DFT results

| crystal | symmetry | case | measured | functional | remark | result |
|---|---|---|---|---|---|---|
| Eu$_2$CsCl$_5$ | I4/mcm | - | - | r2SCAN+rVV10 shifted to the HSE06 gap | - | refractive index at 589 nm (E ⊥ c) 1.81; index of refraction along c at a wavelength of 589 nm 1.74 |
| AlRuCoNb | F$\bar{4}$3m | - | - | DFT (r2SCAN) | - | real part ε$_1$ of the complex permittivity for 633 nm light 17; imaginary part of the dielectric function at 633 nm 16 |
| Ba2OTe | P4/nmm | - | optical gap 3.0 eV (approximate value) | hybrid DFT (HSE06) | - | computed smallest direct gap 2.61 eV |
| Nd2ScSi2 | P4/mbm | (201) surface | - | DFT (r2SCAN) | - | electron work function 3.5 eV |
| pyrochlore Hf$_2$La$_2$O$_7$ | Fd$\bar{3}$m | Hf on the La site | - | r2SCAN with HSE06 band edges | - | (+/0) charge transition level above the VBM 4.84 eV; (+/0) charge transition level below the CBM 1.14 eV; (0/2−) charge transition level above the VBM 5.07 eV; (2−/3−) charge transition level above the VBM 5.46 eV |
| interface of CdSe$_{0.4375}$S$_{0.5625}$ with Mg$_{0.1875}$Cd$_{0.8125}$Se, coherently strained to (110)-oriented GaSb | - | - | - | HSE06 + spin-orbit coupling | - | conduction band discontinuity ΔE$_c$ (positive if higher in Mg0.1875Cd0.8125Se) 0.230 eV; valence band discontinuity ΔE$_v$ (positive if higher in CdSe0.4375S0.5625) -0.072 eV; computed band gap E$_g$ of CdSe0.4375S0.5625 1.557 eV; computed band gap E$_g$ of Mg0.1875Cd0.8125Se 1.715 eV |
| RaN$_2$O$_6$ | P$\bar{1}$ | - | - | r2SCAN+rVV10 | - | bulk modulus B$_0$ 34 GPa |
| IrGe$_2$ | C2/m | (010) facet, terminated by a half layer of IrGe$_2$, with IrGe$_2$ beneath | - | DFT (r2SCAN) | - | E$_{surf}$ 1.3 J m⁻² |
| BiGa$_2$Sr$_6$ | Immm | - | - | DFT (r2SCAN) | - | Sr 4d PDOS at E$_F$ (states/eV/Sr atom) 0.38; Ga 4s PDOS at E$_F$ (states/eV/Ga atom) 0.022; Ga 4p PDOS at E$_F$ (states/eV/Ga atom) 0.64; Bi 6s PDOS at E$_F$ (states/eV/Bi atom) 0.013; Bi 6p PDOS at E$_F$ (states/eV/Bi atom) 0.19 |
| PbSn$_2$SiO$_8$ | C2/m | - | - | DFT (r2SCAN) | - | heat of formation -1.8 eV atom⁻¹ |
| NbWSe2Te2 | P3m1 | - | - | SCAN+rVV10 | - | volume 24 Å3/atom |
| Zn$_9$Y$_2$Ca | R$\bar{3}$m | - | - | DFT (r2SCAN) | - | per-atom electron population of the occupied Y(4d) states 2.7; E$_F$-referenced center of mass of the occupied Y 4d partial DOS -1.85 eV; per-atom electron population of the occupied Zn(3d) states 10; E$_F$-referenced center of mass of the occupied Zn 3d partial DOS -7.45 eV |
| WCrSb$_4$ | I422 | - | - | DFT (LDA) | doubtful: it includes the strain energy of another functional's geometry | excess enthalpy over a mechanical mixture of I4/mcm CrSb$_2$ and I4/mcm WSb$_2$ -32.75 meV/atom |
| Pt$_2$CoTe$_6$ | C2/m | - | - | r2SCAN+rVV10 | - | mean Bader atomic volume of cobalt 12.2 Å3; mean Bader atomic volume of platinum 20.4 Å3; mean Bader atomic volume of tellurium 30.2 Å3 |
| TaAsS | P2$_1$/c | - | - | DFT (r2SCAN) | - | volume 19 Å3/atom |
| Na$_2$Ni(CN)$_4$·3H$_2$O | P$\bar{1}$ | - | - | r2SCAN+rVV10 | - | elastic constant C$_{24}$ -4.3 GPa; elastic constant C$_{25}$ -0.6 GPa; elastic constant C$_{26}$ 4.8 GPa; elastic constant C$_{34}$ -0.7 GPa; elastic constant C$_{35}$ 1.3 GPa; elastic constant C$_{36}$ 0.4 GPa |
| CoCu4Al7 | Cmm2 | - | - | rSCAN | - | density of states N(E) averaged over approximately E$_F$ ± 0.4 eV 0.371 states/eV per atom |
| VNiTl$_2$F$_6$ | Fm$\bar{3}$m | - | - | hybrid DFT (HSE06) | - | maximum magnitude of the atomic-sphere moment μ(V) 2.31 μ_B; maximum magnitude of the atomic-sphere moment μ(Ni) 1.77 μ_B |
| NaGeH | P2$_1$/m | - | - | AM05 | - | heat of formation -0.1 eV atom⁻¹ |
| PaInTl$_2$Se$_4$ | P2/m | - | - | r2SCAN+rVV10 | - | Se 4p PDOS at E$_F$ (states/eV/Se atom) 0.15 |
| InZr$_2$Sb$_2$ | P4/mbm | - | - | DFT (r2SCAN) | - | real part ε$_1$ of the complex permittivity for 633 nm light 8.1; imaginary part of the dielectric function at 633 nm 21 |
| GaMg$_2$SbO$_6$ | R3 | - | - | hybrid DFT (HSE06) | - | high-frequency dielectric constant ε$_∞$ 3.54; refractive index 1.88; birefringence 0.001; optical reflectivity at photon energies below E$_g$ 0.094; high-frequency polarizability α$_∞$ 11.4 Å³ per formula unit |
| NpBaCs$_2$Se$_4$ | P2/m | - | - | r2SCAN+rVV10 | - | volume magnetization μ$_{0M}$ 0.12 T |
| GaZrRu$_2$ | P4/mmm | - | - | DFT (r2SCAN) | - | Im ε$_{inter}$ at ħω = 0.5 eV 33; Im ε$_{inter}$ at ħω = 0.75 eV 18; Im ε$_{inter}$ at ħω = 1 eV 7.7; Im ε$_{inter}$ at ħω = 1.25 eV 9.7; Im ε$_{inter}$ at ħω = 1.5 eV 12; Im ε$_{inter}$ at ħω = 2 eV 20 |
| Ca$_5$Te$_4$S | R$\bar{3}$m | neutral S vacancy | - | r2SCAN+rVV10 | - | total magnetic moment difference (cell with one vacancy minus perfect cell) 0.00 μ_B |
| Ti2VCN2 | I4/mmm | - | - | DFT-PBEsol | - | volume 9 Å3/atom |
| SnNiZnO$_4$ | Imma | - | - | r2SCAN+U | - | total magnetic moment per atom 0.0 μ_B/atom |
| C$_{12}$H$_8$Ca$_2$O$_6$ | P2$_1$/c | - | - | r2SCAN+rVV10 | - | main component V$_{zz}$ of the EFG tensor at Ca 3.53 ×10²¹ V/m²; EFG asymmetry parameter η at the Ca site 0.70; magnitude of e²qQ/h at the Ca site 3.48 MHz; highest zero-field quadrupole resonance frequency of the Ca nuclei 0.707 MHz |
| Ra2BaWO6 | Fm-3m | - | - | DFT (r2SCAN) | - | D$_{calc}$ 8.14 g/cm3; energy above the convex hull of competing phases 17 meV/atom; atomisation energy per atom 5.82 eV atom⁻¹ |
| chalcopyrite SnMgAs$_2$ | - | - | - | TASK | - | computed band-gap energy 1.6 eV |
| ScAgBaSe$_3$ | Cmcm | - | - | r2SCAN + spin-orbit coupling | - | hole-band spin splitting 0.00 meV; α (VB spin splitting) 0.00 eV Å; conduction-band spin splitting Δ$_c$ 0.00 meV; spin-splitting parameter α of the conduction band 0.00 eV Å |
| BaSbO(BO3) | Pnma | Ba on Sb's site | - | hybrid DFT (HSE06) | - | (3+/−) charge transition level above the VBM 1.69 eV; (3+/−) charge transition level below the CBM 3.15 eV |